DFT results

Compound & Space group & Theory & Unit cell volume [Å³] & Number of atoms in the cell \\
\hline
tetragonal ZnBe$_3$Te$_4$ & #121 & DFT (r2SCAN) & 384.3 & 16 \\